Simulation summary

At the r2SCAN level, defect chalcopyrite ZnGa₂Se₄ (at 300 K) shows a frequency below which heat is carried in 100 nm grains (50%) of 51 cm-1 and a frequency below which heat is carried in 100 nm grains (90%) of 91 cm-1. At the r²SCAN+rVV10 level, Rb₂CaEuSb₂ [P4̄m2, #115] (at 300 K) shows a frequency below which heat is carried in 100 nm grains (50%) of 30 cm-1 and a frequency below which heat is carried in 100 nm grains (90%) of 94 cm-1.